Compound & Symmetry & Method & Result \\
\hline
eta2-AlCu & - & r2SCAN & volume of the conventional unit cell (Z = 10) 273.7 Å³ \\
Ag1 Al1 Ba1 Sn2 & C2, no. 5 & SevenNet-l3i5 (machine-learned potential) & volume of the conventional unit cell 276.4 Å³; number of formula units Z 2; volume per atom 27.64 Å³ \\
Cr2 O9 Sr3 Zr1 & C2, no. 5 & r2SCAN+U & volume of the conventional unit cell 362.7 Å³; number of formula units Z 2 \\
Au3 Pd1 Sn1 & P3m1, no. 156 & r2SCAN & volume of the conventional unit cell 98.27 Å³; number of formula units Z 1 \\
Tl(PF6)Kr2 & Fm-3m & r2SCAN & volume of the conventional unit cell (40 atoms) 786.8 Å³ \\
Li2 Sn3 & P4/mmm, no. 123 & r2SCAN & volume of the conventional unit cell 110.2 Å³; number of formula units Z 1 \\
Li2 Nb1 O6 Ta1 & R3, no. 146 & PBEsol & volume of the conventional unit cell (hexagonal axes) 314.8 Å³; number of formula units Z 3 \\
Bi1 Ni1 Se1 & P2_13, no. 198 & r2SCAN+rVV10 & volume of the conventional unit cell 236.9 Å³; number of formula units Z 4 \\
O2 Ti1 & C2/m, no. 12 & LDA & volume of the conventional unit cell (Z = 6) 203.6 Å³; volume per atom 11.31 Å³ \\
Gd4CoAl & F-43m & PBE+U & volume of the conventional unit cell (Z = 16) 2460 Å³ \\
Ag1 Co1 Mg2 & P4/mmm, no. 123 & PET-OMAD-S (machine-learned potential) & volume of the conventional unit cell (Z = 1) 61.46 Å³ \\
SeS2 & P1 & SevenNet-l3i5+D3(BJ) (machine-learned potential) & volume of the conventional unit cell (Z = 2) 159.3 Å³ \\
ordered Ga0.5Al0.5Se & P-6m2, no. 187 & SCAN+rVV10 & volume of the conventional unit cell 199.4 Å³; number of atoms in the cell 8; volume per atom 24.92 Å³ \\
Ge4 Ni2 Pt1 Ru1 & Pm, no. 6 & revPBE & volume of the conventional unit cell (Z = 1) 124.2 Å³; volume per atom 15.53 Å³ \\
Ir1 O6 Sr2 Zr1 & P4/mmm, no. 123 & SevenNet-0 (machine-learned potential) & volume of the conventional unit cell (10 atoms) 138.2 Å³; volume per atom 13.82 Å³ \\
MAX-phase Ti3AuC2 & - & r2SCAN & volume of the conventional unit cell (12 atoms) 151.8 Å³ \\
O3 Si1 Zn1 & Amm2, no. 38 & PBEsol & volume of the conventional unit cell (10 atoms) 130.4 Å³; volume per atom 13.04 Å³ \\
Al2 As2 Cs2 S1 & C2/m, no. 12 & PET-OMAD-S (machine-learned potential) & volume of the conventional unit cell 401.6 Å³; number of formula units Z 2 \\
C2 Si1 Ti1 & R3m, no. 160 & SOGGA & volume of the conventional unit cell (hexagonal axes) 138.3 Å³; number of atoms in the cell 12 \\
Dy2S3 & Pnma & revTPSS & volume of the conventional unit cell 424.8 Å³; number of formula units Z 4 \\
Ga2 Hf2 Ir1 Pd2 Rh1 & P-4m2, no. 115 & r2SCAN & volume of the conventional unit cell 126.7 Å³; number of formula units Z 1; volume per atom 15.84 Å³ \\
Zn2SnGeN4 & Pmn21 & r2SCAN & volume of the conventional unit cell (16 atoms) 197.3 Å³ \\
Cd2 Hg2 S1 Se2 Te1 & Pm, no. 6 & PBEsol & volume of the conventional unit cell (8 atoms) 231.6 Å³ \\
Pt1 Rb2 Se2 & Immm, no. 71 & r2SCAN+rVV10 & volume of the conventional unit cell 287.1 Å³; number of atoms in the cell 10 \\